Computed values

At the r²SCAN level, LiSbP₂O₇ (P2₁) shows an EFG V_zz (Li) of 0.171 ×10²¹ V/m², an asymmetry parameter η of the Li EFG tensor of 0.52, a Li NQCC (absolute value) of 0.165 MHz, a highest Li NQR frequency of 0.086 MHz, an EFG V_zz (Sb) of -27.1 ×10²¹ V/m² and an asymmetry parameter η of the Sb EFG tensor of 0.18.
According to HSE06, LiBNH5 (Pbca) has a calculated direct band gap of 6.14 eV and a calculated band gap with SOC of 5.67 eV.
At the PBEsol level, BaGeV₂O₈ (P3̄m1) shows a static dielectric constant κ of 12.3.
At the r2SCAN+rVV10 level, a neutral Se vacancy in HgGa4As4Se (R3m) (Se-rich) shows a formation energy before relaxation of 2.86 eV and a ΔM_tot of 0.0 μ_B.
At the r2SCAN with spin–orbit coupling level, CrPdAs (Pnma) shows a Pd orbital moment for magnetization along the a axis of 0.013 μ_B and a Pd orbital moment for magnetization along the b axis of 0.014 μ_B.
At the r²SCAN level, Ca₄TcN₅ (I4) shows a hole eff. mass (ab plane) of 4.7 m_e and an effective mass of holes in the c direction of 3.7 m_e.
At the PBEsol level, Si at the Ga position (next to 7 Ga, 6 Ni and 1 Sc) in ScNi₅Ga₇ (Imm2) (x_Si = 7.14%) (remark: doubtful: the average over energy may be far from the value at the Fermi level itself, and can even change the other way) shows an average DOS within approximately ±0.4 eV of the Fermi level of 0.480 states/eV per atom.
At the r²SCAN level, LaPt₂Au₁₀ (Fmmm) shows a ΔH_f of -0.28 eV per atom.
At the r2SCAN+SOC level, the neutral Ge vacancy in Cu₂HgGeSe₂Te₂ (Fmm2) (32-site supercell, all Δμ = 0 relative to the elemental phases) (remark: doubtful: it includes the strain energy of another functional's geometry) shows a defect formation energy of 1.64 eV.
At the r²SCAN level, Rb₇Cu₃O₈ (P1) shows an energy above hull (E_hull) of 8 meV per atom, a cohesive energy E_c of 3.36 eV per atom and a density of 4.34 g/cc.
According to r²SCAN, CaIr₃Ge₂ (P6/mmm) has an Ir–Ge nearest-neighbor distance of 2.49 angstrom and a Ca–Ge nearest-neighbor distance of 3.25 angstrom.
At the r2SCAN+rVV10 level, amorphous Ta54Zr46 oxide (remark: a learned potential made the glass) shows a harmonic lattice specific heat C_V at 500 K of 0.410 J g⁻¹ K⁻¹ and a harmonic lattice specific heat C_V at 600 K of 0.424 J g⁻¹ K⁻¹.
At the PBEsol level, Lu2ZnTiO6 (R-3) shows a c13 of 65.93 GPa, a c33 of 163.8 GPa, a c44 of 52.44 GPa, a Poisson's ratio (Hill) of 0.307, a polycrystalline longitudinal sound velocity of 5.115 km/s and a speed of sound (shear waves, polycrystal) of 2.696 km/s.
According to r2SCAN with HSE06 band edges, the O vacancy in hexagonal yttrium oxysulfide (P3̄m1) (growth conditions most conducive to defect formation) has a defect formation enthalpy with the Fermi energy at midgap of -0.65 eV.
At the r2SCAN+rVV10 level, BaSe₂S (P4̄2₁m) shows a volume of 27.4 Å³/atom.
At the HSE06 level, a Fe interstitial defect in a-ZrO₂ (site average) (remark: this method failed its lab check; a learned potential made the glass) shows a defect U_eff, charge state +3 of 1.44 eV, a defect U_eff, charge state +2 of 1.70 eV and a defect U_eff, charge state +1 of 0.86 eV.